We ran r2SCAN on a neutral Cu-site vacancy (V_Cu) in orthorhombic YCuO3 (space group Pbcm, no. 57) (under copper-rich conditions) and found that its unrelaxed formation energy is 5.55 eV and its change of net moment is 1 μB. We ran r2SCAN+rVV10 shifted to the HSE06 gap on triclinic C26H36N4O8Zn (space group P-1, no. 2) and found that its onset of direct absorption at 1 per μm is 4.32 eV, its calculated onset above band gap is 0.01 eV, its onset of direct absorption at 10 per μm is 5.03 eV, its direct absorption at 589 nm is 0.00 per μm and its efficiency of an ideal solar cell 0.5 μm thick by direct absorption is 0.0 %. We ran a dielectric-dependent hybrid + SOC on the BiLuO3–Ba0.5Sr0.5HfO3 heterointerface on a (001) Ba0.5Sr0.5HfO3 substrate and found that its hole barrier from the first layer into the second is 1.203 eV, its calculated first layer's gap is 3.547 eV and its calculated second layer's gap is 6.000 eV. We ran HSE06 + SOC on electrons in SrHfO3 (space group R-3c) and found that its Seebeck coefficient at 600 K (doping 1e+18 per cm³) is -586 μV/K, its Seebeck coefficient at 600 K (doping 1e+19 per cm³) is -391 μV/K, its Seebeck coefficient at 600 K (doping 1e+20 per cm³) is -215 μV/K and its Seebeck coefficient at 600 K (doping 1e+21 per cm³) is -91 μV/K.